DFT results

r2SCAN+rVV10 gives CsHfHTe2 in P21/m, #11 a Hf NQCC (absolute value) of 1680 MHz, a highest nuclear quadrupole resonance frequency of hafnium of 359 MHz, a zz component of the H electric-field-gradient tensor in its principal axis system of 0.80 ×10²¹ V/m², an asymmetry parameter of the electric field gradient at H of 0.15, a H NQCC (absolute value) of 0.055 MHz and a highest nuclear quadrupole resonance frequency of hydrogen of 0.043 MHz.
r2SCAN+rVV10 predicts that C16H16Br2O4S2 in C2/c, #15 has an electron m* (∥ b) of 5.3 m0, a conduction-band effective mass at 5° from [101] of 10 m0 and a conduction-band effective mass at 12° from [10−1] of 49 m0.
r2SCAN+U gives FeTiSbO6 in P-31c, #163 a zz component of the Sb electric-field-gradient tensor in its principal axis system of 3.99 ×10²¹ V/m², an asymmetry parameter of the electric field gradient at Sb of 0.00, a Sb NQCC (absolute value) of 52.3 MHz, a highest nuclear quadrupole resonance frequency of antimony of 15.7 MHz, a zz component of the O electric-field-gradient tensor in its principal axis system of 7.79 ×10²¹ V/m² and an asymmetry parameter of the electric field gradient at O of 0.93.
SevenNet-0 (machine-learned potential) gives K3SbS3 in R3m, #160 a lowest optical phonon frequency at Γ (imaginary shown as negative) of 49.28 cm⁻¹.
DFT-r2SCAN predicts that YRh2B2 in Fddd has a V/N of 14.2 Å³/atom.
r2SCAN with HSE06 band edges gives the Si(i) defect in orthorhombic Ba2SiO4 an E(2−/−) - E_VBM of 4.79 eV and an E_CBM - E(2−/−) of 1.63 eV.
DFT-HSE06 predicts that CdSnBr4 in C2/m, #12 has a theoretical minimum direct band gap of 3.42 eV, a theoretical band gap with SOC of 2.93 eV and a theoretical minimum direct band gap with spin-orbit coupling of 3.35 eV.
DFT-r2SCAN gives ZnMn3N2 in P63/mmc a bulk elastic modulus of 118 GPa.
DFT-r2SCAN gives CrTeS in F-43m, #216 a theoretical band gap with SOC of 0.00 eV.
DFT-r2SCAN gives Hg2Ta2O7 pyrochlore a formation energy per atom of -2.15 eV/atom.
HSE06+D3 predicts that Zn5SeS4 in I-4m2 has a V/N of 19.8 Å³/atom.
DFT-r2SCAN predicts that Ti4AlGe7 in I-4m2 (remark: metallic, and in good metals electrons carry most of the heat) has a bulk/shear modulus ratio of 1.35, a vl of 6.13 km s⁻¹, a transverse sound velocity of 3.74 km s⁻¹, an average acoustic velocity of 4.13 km s⁻¹, a characteristic Debye temperature Θ of 489 K and a κL,min of 1.2 W m-1 K-1.
r2SCAN+U gives Na3Y2CrO6 in C2/m, #12 a distance to the convex hull of 63 meV atom⁻¹ and a calculated density of 4.34 g/cm^3.
DFT-HSE06 predicts that Ga migration by the interstitial mechanism in MgO in Fm-3m (rock-salt, charge +1) has an energy barrier for three-dimensional migration of 1.32 eV.
HSE06 + spin-orbit coupling gives n-type carriers in Sr3InP3 in Pnma, #62 a Seebeck coefficient (1e+18 cm⁻³ doping, 900 K) of -579 μV/K, a Seebeck coefficient (1e+19 cm⁻³ doping, 900 K) of -382 μV/K and a Seebeck coefficient (1e+20 cm⁻³ doping, 900 K) of -193 μV/K.
PBEsol+DMFT at 600 K with a fixed double counting, paramagnetic gives Ti2MoAu in Fm-3m, #225 (double counting: fixed, bands: pbesol, kelvin: 600) a DMFT spectral gap in the paramagnetic state of 0.0 eV, a m*/m_band (DMFT) of 1.14, a Sommerfeld coefficient γ per formula unit from DMFT of 10.9 mJ/(mol K²), a max. long-lived local moment mz (DMFT, PM phase) of 0.12 μB and a largest equal-time local moment ⟨m_z²⟩^(1/2) from dynamical mean-field theory (DMFT) of 1.69 μB.